First-principles data

compound & space group & functional & result \\
\hline
La5Mg2Al & I4/mmm, #139 & DFT-r2SCAN & nearest neighbours (La–Al) 3.46 Å; nearest neighbours (La–La) 3.46 Å; nearest neighbours (La–Mg) 3.46 Å \\
cotunnite HfO2 & - & DFT-r2SCAN & nearest neighbours (Hf–O) 2.13 Å \\
YAuGeS3 & Pnma, #62 & DFT-r2SCAN & nearest neighbours (Au–S) 2.31 Å; nearest neighbours (Ge–S) 2.39 Å; nearest neighbours (Y–S) 2.74 Å \\
K2AgNbTe4 & Fddd, #70 & r2SCAN+rVV10 & nearest neighbours (Nb–Te) 2.63 Å; nearest neighbours (Ag–Te) 2.79 Å; nearest neighbours (K–Te) 3.64 Å \\